Simulation summary

Ca3Y [P4/nmm] by r2SCAN → E above hull 36 meV per atom, E_coh 2.56 eV per atom, N(EF) 1.00 per eV per atom, γ_bare 9.48 mJ/(mol K²), density 2.15 g/cm3
Ti2FeAl [F-43m], double counting: fixed, bands: pbesol, kelvin: 600 by PBEsol+DMFT at 600 K with a fixed double counting → magnetic-ion share of the DMFT DOS at the gap edge where that share is smaller (0 if gapless or if a wide band sets the gap) 0.00 %, electronic heat capacity coefficient by DMFT 28 mJ/(mol K²)
MnPd3Zn2 [P4/mmm] by r2SCAN → E above hull 2 meV per atom, E_coh 3.66 eV per atom, N(EF) 0.21 per eV per atom, γ_bare 3.06 mJ/(mol K²), density 9.84 g/cm3
tetragonal Cl₇Cr₂K₃ [No. 139] by r²SCAN+U+rVV10 → E above hull 26 meV per atom, N(EF) 0.16 per eV per atom, γ_bare 4.4 mJ/(mol K²), density 2.58 g/cm3
Hf4AlC2Bi [P-6m2] by r2SCAN → E above hull 50 meV per atom, E_coh 6.52 eV per atom, N(EF) 0.26 per eV per atom, γ_bare 4.96 mJ/(mol K²), density 11.68 g/cm3, spin-orbit-corrected formation energy per atom -0.691 eV per atom
Si-doped Al₂O₃ glass (11 cation % Si) by r²SCAN+rVV10 (remark: a learned potential made the glass) → lattice vibrational entropy at 300 K 1.56 k_B per atom, zero-point energy 93.1 meV per atom
monoclinic hafnium(IV) nitride (Hf3N4) [No. 12] by PET-OMAD-S (machine-learned potential) → frequency of the lowest Γ-point optical mode (negative values denote imaginary frequencies) 91.86 1/cm, mean coefficient of linear thermal expansion at T = 300 K 5.872 ppm/°C, Grüneisen coefficient at a temperature of 300 K 1.459, isobaric heat capacity Cp at T = 300 K 132.93 J/(mol K), entropy at 298.15 K 143.15 J/(mol K)
monoclinic zinc orthoarsenate (Zn3(AsO4)2) [No. 14] by r2SCAN → phonon contribution to the entropy (T = 50 K) 25 J/(mol K), phonon contribution to the entropy (T = 100 K) 81 J/(mol K), phonon contribution to the entropy (T = 200 K) 188 J/(mol K), phonon contribution to the entropy (T = 298 K) 277 J/(mol K), phonon contribution to the entropy (T = 600 K) 467 J/(mol K), phonon contribution to the entropy (T = 1000 K) 623 J/(mol K)
orthorhombic AuKS [No. 63] by r²SCAN+rVV10 → phonon contribution to the entropy (T = 50 K) 26.7 J/(mol K), phonon contribution to the entropy (T = 100 K) 57.3 J/(mol K), phonon contribution to the entropy (T = 200 K) 99.0 J/(mol K), phonon contribution to the entropy (T = 298 K) 126.3 J/(mol K), phonon contribution to the entropy (T = 600 K) 177.0 J/(mol K), phonon contribution to the entropy (T = 1000 K) 214.8 J/(mol K)
LiMg(NH3)2(BH4)3 [P63/m] by r2SCAN → phonon contribution to the entropy (T = 50 K) 18 J/(mol K), phonon contribution to the entropy (T = 100 K) 72 J/(mol K), phonon contribution to the entropy (T = 200 K) 185 J/(mol K), phonon contribution to the entropy (T = 298 K) 280 J/(mol K), phonon contribution to the entropy (T = 600 K) 503 J/(mol K), phonon contribution to the entropy (T = 1000 K) 722 J/(mol K)
monoclinic Co₂FeGe₄ [No. 12], (001) in-plane biaxial strain of +0.8% by PBEsol+DMFT → Sommerfeld coefficient γ 24.640 mJ/(mol K²)
tetragonal Ni₂P₂Sm [No. 139] by r2SCAN → E above hull 0.0 meV per atom, N(EF) 0.33 per eV per atom, γ_bare 3.90 mJ/(mol K²), density 7.62 g/cm3
orthorhombic calcium scandate (CaSc2O4) [No. 63] by r2SCAN → CV at 50 K 10.5 J/(mol K), CV at 100 K 44.8 J/(mol K), CV at 200 K 106.4 J/(mol K), CV at 298 K 136.5 J/(mol K), CV at 600 K 163.1 J/(mol K), CV at 1000 K 170.1 J/(mol K)
tetragonal CoRh₄Sc₅ [No. 123] by r2SCAN → E above hull 0.0 meV per atom, E_coh 5.58 eV per atom, N(EF) 0.26 per eV per atom, γ_bare 6.1 mJ/(mol K²), density 7.07 g/cm3
orthorhombic niobium dioxide (NbO2) [No. 61] by r2SCAN → E above hull 53 meV per atom, E_coh 6.78 eV per atom, N(EF) 0.11 per eV per atom, γ_bare 0.81 mJ/(mol K²), density 6.33 g/cm3; vs measured: NbO2 (I41/a): density = 5.9 g/cm³ (X-ray); NbO2 (tetragonal, I41/a): cohesive energy = 6.9272 eV per atom (0 K)
tetragonal Bi₂CaZn [No. 129] by r²SCAN+rVV10, harmonic, at constant volume → r²SCAN-calculated harmonic lattice heat capacity Cv at 298 K 97.6 J/(mol K)